We ran TM on Nb3Co2NiSi3 (P3m1) (+2% [0001] uniaxial strain) and found that its volume per atom is 15.0 Å³ per atom.